Computed values

r2SCAN gives tetragonal Fe3 Ti5 in No. 123 a saturation magnetisation μ_0M_s of 0.043 T and a spin polarization P at the Fermi energy of -9 %.